Computed values

r²SCAN gives intermetallic Na$_3$TlBi$_2$ (I4$_1$/amd) a volume of the unit cell (Z = 4) of 675.8 Å³.